Computed values

| compound | symmetry | system | theory | remark | result | experimental value |
|---|---|---|---|---|---|---|
| intermetallic NbCuGa2 (001) | P4/mmm | top layer NbCu, then 2 Ga | DFT-r2SCAN | - | E_vac − E_F 4.2 eV | - |
| C3H10Cu2N14 | P-1 | - | r²SCAN+rVV10 | - | electron effective mass along the b axis 21 m_e | - |
| calcium bismuth oxide (CaBiO3) | P21/c | n-type carriers | r²SCAN + spin-orbit coupling | The undoped crystal's own electrons and holes change the coefficient by 10 μV/K or more up to 10¹⁸ per cm³ at 900 K, and the second set's often at heavier doping and lower temperature too. Those values hang on the gap, and on giving electrons and holes the same relaxation time. r2SCAN usually makes a gap too narrow. HSE06 gives these bands a gap of 1.44 eV | thermopower at 300 K for a doping level of 1e+18 cm⁻³ -447 uV/K; thermopower at 300 K for a doping level of 1e+19 cm⁻³ -256 uV/K; thermopower at 300 K for a doping level of 1e+20 cm⁻³ -112 uV/K; thermopower at 300 K for a doping level of 1e+21 cm⁻³ -49 uV/K | - |
| ZrAl3(001) grown on AlInP2(001) [zincblende (100)] | - | - | r²SCAN+rVV10 | - | shortest nearest-neighbor distance across the interface 2.81 angstrom; dipole-induced potential shift at the interface -0.142 eV | - |
| C4N4S3 | P21/m | (10-1) surface | r²SCAN+rVV10 | - | E_surf 0.1 J/m2 | - |
| B3 aluminum phosphide | - | - | vdW-DF-cx | - | lattice parameter along the a axis 5.483 angstrom | a = 5.451 Å (sphalerite, 298 K) |
| intermetallic BaSrCa2Cu | P4/mmm | - | DFT-r2SCAN | - | B_0 18 GPa | - |
| a-As0.47Se0.4Ge0.13 | - | - | r²SCAN+rVV10 | a learned potential made the glass; this method failed its lab check; its conductivities tend to be low | κ_AF at 300 K 0.152 W m⁻¹ K⁻¹; thermal diffusivity (300 K) 0.110 mm²/s | - |